When AcZnPO in P4/nmm is calculated with r2SCAN meta-GGA, the cell volume (8 atoms) is 155.6 Å³ and the volume per atom is 19.45 Å³.

When orthorhombic VGa in Cmcm is calculated with DFT (PBEsol), the cell volume V (8 atoms) is 109.7 Å³ and the volume per atom is 13.72 Å³.

When Cr3GeN in P-4m2 is calculated with r2SCAN meta-GGA, the unit cell volume (Z = 1) is 63.45 Å³.

When Hg3ZnSe4 in R3m is calculated with r2SCAN+D3(BJ)-ATM, the volume of the unit cell (hexagonal axes) is 658.0 Å³ and the number of atoms in the cell is 24.

When tetragonal Hf2ZrC3 in I4/mmm is calculated with PET-OMAD-S (machine-learned potential), the unit-cell volume (Z = 2) is 148.9 Å³.

When ThCr2Si2-type SrCo2P2 in I4/mmm is calculated with MACE-MPA-0 (machine-learned potential), the unit cell volume is 167.6 Å³ and the number of atoms in the cell is 10.

When Ge2Sn4Se5Te in P3m1 is calculated with MACE-MPA-0 (machine-learned potential), the conventional cell volume is 328.7 Å³ and the number of formula units Z is 1.

We ran r2SCAN meta-GGA on Hg2SSe in R3m and found that its volume of the unit cell (hexagonal axes) is 334.8 Å³ and its number of atoms in the cell is 12.

We ran SevenNet-l3i5 (machine-learned potential) on trigonal Co3Ni5Ge4 in P3m1 and found that its conventional cell volume (Z = 1) is 141.0 Å³ and its volume per atom is 11.75 Å³.

When tetragonal Fe4Pt6CoNi in P4/mmm is calculated with EAM (force field), the unit cell volume is 307.2 Å³, the number of formula units Z is 2 and the volume per atom is 12.80 Å³.

When TiNb2CN2 in P-6m2 is calculated with DFT (PBE), the unit cell volume is 64.75 Å³, the number of atoms in the cell is 6 and the volume per atom is 10.79 Å³.

We ran PBE+rVV10L on bcc Au and found that its volume of the conventional unit cell is 35.30 Å³ and its number of atoms in the cell is 2.

We ran r2SCAN meta-GGA on orthorhombic ScAlSiO5 in Pnma and found that its cell volume is 382.4 Å³ and its number of formula units Z is 4.

We ran DFT (PBE) on orthorhombic ZrTa2C3 in Immm and found that its unit cell volume is 141.0 Å³ and its number of formula units Z is 2.

We ran r2SCAN meta-GGA on tetragonal Mg2LiNi in P4/mmm and found that its unit cell volume is 62.98 Å³ and its number of atoms in the cell is 4.

When monoclinic YGe2 in P21/m is calculated with DFT (PBEsol), the unit-cell volume (Z = 2) is 123.9 Å³ and the volume per atom is 20.65 Å³.

We ran r2SCAN+rVV10 on monoclinic Ca2PdSb in P21/m and found that its unit cell volume (Z = 2) is 211.1 Å³.

When orthorhombic Sc3TcGa2 in Cmmm is calculated with r2SCAN meta-GGA, the conventional cell volume is 216.7 Å³ and the number of atoms in the cell is 12.

We ran r2SCAN+rVV10 on NdAuSb2 in P4/nmm and found that its volume of the unit cell is 201.1 Å³ and its number of formula units Z is 2.

When Ba2HgO3 in R-3m is calculated with DFT (PBEsol), the volume of the conventional unit cell (hexagonal axes, 18 atoms) is 402.4 Å³.

We ran r2SCAN meta-GGA on tetragonal ZrSi in I41/amd and found that its unit-cell volume is 281.9 Å³, its number of atoms in the cell is 16 and its volume per atom is 17.62 Å³.

When monoclinic Pt4Pd5Au3 in Cm is calculated with EAM (force field), the volume of the unit cell (24 atoms) is 366.6 Å³.

When rhombohedral Ba2InPaO6 in R-3 is calculated with r2SCAN meta-GGA, the unit cell volume (hexagonal axes) is 479.7 Å³ and the number of atoms in the cell is 30.

We ran SevenNet-l3i5+D3(BJ) (machine-learned potential) on rhombohedral CsNa2LaI6 in R3 and found that its unit cell volume (hexagonal axes, Z = 3) is 1301 Å³ and its volume per atom is 43.37 Å³.